DFT results

B3LYP run on alpha-Sr3(PO4)2 [R-3m] finished: cell volume V (hexagonal axes) = 516.4 Å³, number of atoms in the cell = 39
DFT (r2SCAN) run on Lu-Al compound LuAl [Pm-3m] finished: cell volume V = 42.58 Å³, number of atoms in the cell = 2, volume per atom = 21.29 Å³
hybrid DFT (HSE06) run on Ta-V-W compound TaV5W2 [I4/mmm] finished: cell volume V (Z = 2) = 229.5 Å³
r²SCAN+rVV10 run on WI4F2 [I4/m] finished: cell volume V = 414.8 Å³, number of formula units Z = 2
GFN1-xTB (tight binding) run on ordered W0.5Mo0.5S0.5Se1.5 [Pm] (remark: doubtful: it relaxed to a cell whose proportions differ from the given one's by over 8%) finished: cell volume V (12 atoms) = 224.9 Å³
PET-OMAD-S (machine-learned potential) run on YRhAl4Ge2 [R-3m] finished: cell volume V (hexagonal axes) = 451.6 Å³, number of atoms in the cell = 24
r²SCAN+rVV10 run on ZnBe4Te5 [C2] finished: cell volume V = 938.4 Å³, number of atoms in the cell = 40
r²SCAN+rVV10 run on strontium aluminate (SrAl2O4) [Fd-3m] finished: cell volume V (56 atoms) = 644.8 Å³